Computed values

When a neutral S vacancy in InGaS2 in I4/mcm (32-atom cell) is calculated with DFT-PBEsol, the DOS within ~0.4 eV of EF is 0.113 states/eV per atom.
We ran SOGGA on orthorhombic dicobalt germanide in #62 and found that its DOS within ~0.4 eV of EF is 1.105 states/eV per atom, its DOS spin polarization near EF is -18.26 % and its highest spin moment of any atom is 0.566 μB.
We ran HSE03 on Sr substituting for Ca in CaYPd6 in P4/mmm (1 in 4) and found that its DOS within ~0.4 eV of EF is 0.409 states/eV per atom.
We ran DFT-PBEsol on tetragonal Np2S5 in #137 and found that its DOS within ~0.4 eV of EF is 1.545 states/eV per atom and its DOS spin polarization near EF is 91.77 %.
We ran DFT-PBEsol on neutral arsenic on the nitrogen site (next to 1 Al and 3 Ga) in monoclinic Ga3AlN2As2 in #6 (32-atom cell) and found that its DOS within ~0.4 eV of EF is 0.130 states/eV per atom.
When Li substituting for Ag in Ca4MgAg in P4/mmm (1 in 4) is calculated with DFT-r2SCAN, the DOS within ~0.4 eV of EF is 0.866 states/eV per atom.
When TiAlCu3 in R3m (R3m order with 50% unlike pairs) is calculated with DFT-PBEsol, the DOS within ~0.4 eV of EF is 0.489 states/eV per atom.
We ran DFT-PBEsol on tetragonal LaZnSi in #119 and found that its DOS within ~0.4 eV of EF is 0.550 states/eV per atom.
We ran DFT-r2SCAN on substitutional cobalt in cubic vanadium in #229 (3.12% Co) and found that its DOS within ~0.4 eV of EF is 1.476 states/eV per atom.
We ran r2SCAN+SOC on orthorhombic Sr2IrPtSn4 in #38 and found that its DOS within ~0.4 eV of EF is 0.378 states/eV per atom.
We ran DFT-PBEsol on triclinic HfNb3AuIn in #1 and found that its DOS within ~0.4 eV of EF is 0.778 states/eV per atom, its Hill-averaged shear modulus GH is 54.14 GPa, its Hill-averaged Young's modulus is 145.5 GPa, its Poisson's ratio (Voigt–Reuss–Hill average) is 0.344, its longitudinal wave velocity of the polycrystalline aggregate is 4.436 km/s and its aggregate shear-wave velocity VS is 2.163 km/s.
We ran vdW-DF3-opt1 on rhombohedral Ge3Te4 in #166 and found that its DOS within ~0.4 eV of EF is 0.548 states/eV per atom.
We ran DFT-PBEsol on trigonal NbWVO9 in #156 and found that its DOS within ~0.4 eV of EF is 0.529 states/eV per atom, its DOS spin polarization near EF is -3.57 % and its highest spin moment of any atom is 0.033 μB.
When rhombohedral Ca3Mg7Zn2 in #166 is calculated with OFR2, the DOS within ~0.4 eV of EF is 0.583 states/eV per atom.
We ran DFT-r2SCAN on Sc2IrCo in I41/amd and found that its DOS within ~0.4 eV of EF is 0.332 states/eV per atom, its DOS spin polarization near EF is 17.62 % and its highest spin moment of any atom is 1.139 μB.
When a 2D sheet of HfZrS2Te2 is calculated with DFT-PBEsol, the DOS within ~0.4 eV of EF is 0.211 states/eV per atom.
When a neutral missing titanium atom (site 3 of 5) in monoclinic HfTi5V2N4 in #6 (36-atom cell) is calculated with r2SCAN+SOC, the DOS within ~0.4 eV of EF is 0.576 states/eV per atom.
When Ti6W5Al in Immm (-3% uniaxial strain along [100]) is calculated with TM, the DOS within ~0.4 eV of EF is 1.163 states/eV per atom.
When W2Si in P-31m is calculated with DFT-r2SCAN, the DOS within ~0.4 eV of EF is 0.406 states/eV per atom.
When a neutral missing selenium atom (site 1 of 2) in rhombohedral Cr4BiSe8 in #166 (26-atom cell) is calculated with r2SCAN+rVV10, the DOS within ~0.4 eV of EF is 0.257 states/eV per atom, the DOS spin polarization near EF is 88.15 %, the net μ_spin per cell is 24.05 μB and the highest spin moment of any atom is 3.216 μB.
When gallium substituting for platinum in tetragonal Pt2Cu3 in #84 (1 in 12) is calculated with OFR2, the DOS within ~0.4 eV of EF is 0.508 states/eV per atom.
We ran v2-sregTM on tetragonal Fe6Co4PdNi in #99 and found that its DOS within ~0.4 eV of EF is 0.771 states/eV per atom, its DOS spin polarization near EF is -65.15 % and its highest spin moment of any atom is 2.912 μB.
We ran OFR2 on cobalt substituting for iron in tetragonal LaFeSn3 in #107 (1 in 5) and found that its DOS within ~0.4 eV of EF is 0.577 states/eV per atom.
When orthorhombic BaCaSnBi in #47 is calculated with DFT (LDA), the DOS within ~0.4 eV of EF is 0.548 states/eV per atom.